Q: What does DFT-r2SCAN give for cubic tricopper antimonide (Pm-3m, No. 221)?
A: The cell volume V is 57.81 Å³ and the number of formula units Z is 1.

Task: estimate the r²SCAN+rVV10 result for MnCuZnP2 (Pm).
Answer: cell volume V 275.8 Å³, number of formula units Z 4 and volume per atom 13.79 Å³

Task: estimate the HSE06+D3(BJ) result for rhombohedral Sb2S2Se (R3m, No. 160).
Answer: conventional cell volume (hexagonal axes) 354.3 Å³ and number of formula units Z 3

Task: estimate the DFT-r2SCAN result for U2RuC2 (I4/mmm).
Answer: unit-cell volume (10 atoms) 149.0 Å³